According to r²SCAN, BaGeV₂O₈ (P-3, trigonal) has an rms displacement of O along c at 298 K of 0.107 angstrom and a u_rms,⊥c(O, 298 K) of 0.106 angstrom. According to r²SCAN, LaPtGa (Pnma) has a root-mean-square displacement of lanthanum atoms along a at 298 K of 0.095 angstrom, a b-axis RMS displacement of La at 298 K of 0.098 angstrom, an rms displacement of La along c at 298 K of 0.098 angstrom, a root-mean-square displacement of platinum atoms along a at 298 K of 0.101 angstrom, a b-axis RMS displacement of Pt at 298 K of 0.091 angstrom and an rms displacement of Pt along c at 298 K of 0.099 angstrom.